First-principles data

r2SCAN+U+rVV10 run on MnK2Br4Cl2 (C2/m, #12) finished: magnetic moment = 0.00 μB per atom
r2SCANh run on Ta3NaO6 (Immm, #71) finished: magnetic moment = 0.00 μB per atom
PBEsol run on Ni2SiO4 (Fd-3m), +3% biaxial strain in the (001) plane finished: magnetic moment = 0.57 μB per atom
r2SCAN run on zirconium(IV) nitride (Zr3N4) (Pnma, #62) finished: magnetic moment = 0.00 μB per atom
r2SCAN run on PdY2La (Cmcm, #63) finished: magnetic moment = 0.30 μB per atom
r2SCAN run on CuSc32Sb31 (Im-3m, #229) finished: magnetic moment = 0.16 μB per atom
r2SCANh run on IrCu15B16S32 (P-4, #81) finished: magnetic moment = 0.00 μB per atom
r2SCAN run on Sc4CoTe (P21/m) finished: magnetic moment = 0.00 μB per atom
r2SCAN+U run on MoAlO4 (Cmmm, #65) finished: magnetic moment = 0.00 μB per atom
r2SCAN run on VNa5O5 (Pbcm, #57) finished: magnetic moment = 0.00 μB per atom
r2SCAN run on Co3Ta (R-3m, #166) finished: magnetic moment = 0.47 μB per atom
r2SCAN run on InRh4La2Sb3 (P-4m2, #115) finished: magnetic moment = 0.08 μB per atom